Calculated properties

ZnNiTe [R3m] was studied in r2SCAN+rVV10, where its reflectivity at 450 nm equals 30 %, its reflectivity at 550 nm equals 44 %, its reflectivity at 633 nm equals 49 % and its reflectivity at 650 nm equals 50 %.

intermetallic SrPd4Ag [F-43m] was studied in r2SCAN, where its reflectivity at 450 nm equals 49 %, its reflectivity at 550 nm equals 55 %, its reflectivity at 633 nm equals 57 % and its reflectivity at 650 nm equals 58 %.

Y5Zn2Sb (yttrium zinc antimonide) [I4/mcm] was studied in r2SCAN, where its reflectivity at 450 nm equals 36 %, its reflectivity at 550 nm equals 47 %, its reflectivity at 633 nm equals 50 % and its reflectivity at 650 nm equals 51 %.

Within r2SCAN, intermetallic Cs2PtHg [P-3m1] is found to have a reflectivity at 450 nm of 28 %, a reflectivity at 550 nm of 27 %, a reflectivity at 633 nm of 28 % and a reflectivity at 650 nm of 28 %.

intermetallic Y5Ru4Ga [P4/mmm] was studied in r2SCAN, where its reflectivity at 450 nm equals 40 %, its reflectivity at 550 nm equals 43 %, its reflectivity at 633 nm equals 49 % and its reflectivity at 650 nm equals 51 %.

YMgO (yttrium magnesium oxide) [Cmce] was studied in r2SCAN, where its reflectivity at 450 nm equals 70 %, its reflectivity at 550 nm equals 70 %, its reflectivity at 633 nm equals 71 % and its reflectivity at 650 nm equals 71 %.

Within r2SCAN, intermetallic Y2Ir7 [R-3m] is found to have a reflectivity at 450 nm of 58 %, a reflectivity at 550 nm of 65 %, a reflectivity at 633 nm of 66 % and a reflectivity at 650 nm of 66 %.

Within r2SCAN, Mg2Pd8Al [C2/m] is found to have a reflectivity at 450 nm of 55 %, a reflectivity at 550 nm of 59 %, a reflectivity at 633 nm of 62 % and a reflectivity at 650 nm of 62 %.